Simulation summary

We ran PET-OMAD-S (machine-learned potential) on rhombohedral ordered Cd0.5Hg0.5Se (space group #160) and found that its volume of the conventional unit cell (hexagonal axes) is 341.6 Å³ and its number of atoms in the cell is 12.
We ran r²SCAN on orthorhombic Cd4Ge2Li2Mg11Te18 (space group #21) and found that its volume of the conventional unit cell (Z = 2) is 2494 Å³ and its volume per atom is 33.70 Å³.
We ran PET-OMat-S (machine-learned potential) on monoclinic S3SeSn6Te2 (space group #12) and found that its volume of the conventional unit cell is 670.0 Å³ and its number of atoms in the cell is 24.
When Co4Pd3Ru (space group Immm) is calculated with MACE-MPA-0 (machine-learned potential), the volume of the conventional unit cell is 210.8 Å³ and the number of atoms in the cell is 16.
We ran PET-OMat-S+D3(BJ) (machine-learned potential) on orthorhombic monochlorogermane (space group #36) and found that its volume of the conventional unit cell is 315.9 Å³ and its number of formula units Z is 4.
We ran GGA-PBEsol on Cu2CdZrS2Se2 (space group Fmm2) and found that its volume of the conventional unit cell (Z = 4) is 706.7 Å³.
When orthorhombic magnesium manganese titanium sulfide (MgMnTiS4) (space group #74) is calculated with r²SCAN, the volume of the conventional unit cell (Z = 4) is 560.3 Å³.
When hexagonal AuC2GeZr4 (space group #187) is calculated with r²SCAN, the volume of the conventional unit cell is 134.3 Å³, the number of formula units Z is 1 and the volume per atom is 16.79 Å³.
We ran r²SCAN on MgNi3Ga2 (space group P63/mmc) and found that its volume of the conventional unit cell (Z = 2) is 154.8 Å³.
When 1T-TiSe2 (space group P-3m1) is calculated with DFT-LDA, the volume of the conventional unit cell (Z = 1) is 60.30 Å³.
We ran r²SCAN on CsCl-type RuYb and found that its volume of the conventional unit cell (Z = 1) is 36.96 Å³.
When Rb2Al2Sb2O7 (space group P-3m1) is calculated with HSE, the volume of the conventional unit cell is 238.7 Å³ and the number of formula units Z is 1.
We ran r²SCAN on monoclinic Hg2O8Si3 (space group #14) and found that its volume of the conventional unit cell (52 atoms) is 912.1 Å³.
We ran PET-OMAD-S (machine-learned potential) on trigonal In3NP2 (space group #156) and found that its volume of the conventional unit cell is 131.5 Å³, its number of formula units Z is 1 and its volume per atom is 21.92 Å³.
When RuNi5Sn2 (space group I4/mmm) is calculated with r²SCAN, the volume of the conventional unit cell is 210.9 Å³, the number of atoms in the cell is 16 and the volume per atom is 13.18 Å³.
When triclinic platinum tin palladium selenide (Pt2SnPdSe8) (space group #2) is calculated with HSE06+D3(BJ), the volume of the conventional unit cell (Z = 1) is 243.7 Å³ and the volume per atom is 20.31 Å³.